Simulation summary

TiGe5 (space group Cmcm) by r²SCAN => unit cell volume 470.9 Å³, number of atoms in the cell 24
NbWAl₁₀ (space group P312) by HSE06 => conventional cell volume 187.3 Å³, number of atoms in the cell 12
NbVS₅ (space group P2₁/m) by rVV10 => unit cell volume (14 atoms) 313.6 Å³
Hf₃Pt₂S₇Se₃ (space group P3m1) by r2SCAN+D3(BJ) => unit cell volume 324.5 Å³, number of formula units Z 1
CdAs₂O₆ (space group P3̄1m) by PBEsol => conventional cell volume 100.8 Å³, number of atoms in the cell 9
Rb₂KIrF₆ (space group Fm3̄m) by PBEsol => volume of the unit cell 711.2 Å³, number of atoms in the cell 40
HgTe (space group P42/mnm) by PBEsol => cell volume V (8 atoms) 293.0 Å³
YAgSeTe (space group C2/m) by PBEsol => volume of the conventional unit cell (16 atoms) 417.5 Å³